Computed values

At the r2SCAN level, orthorhombic CaCrN2 (space group Fdd2) shows a net magnetic moment of 2.0 μB per formula unit.
At the r2SCAN level, orthorhombic ScVP (space group Pnma) (remark: the magnetic order is undecided) shows a net magnetic moment of 0.00 μB per formula unit.
According to r2SCAN, cubic ScMgNi4 (space group F-43m) has a net magnetic moment of 0.00 μB per formula unit.
According to r2SCAN, BaSc2O4 (space group Pnma) has a net magnetic moment of 0.00 μB per formula unit.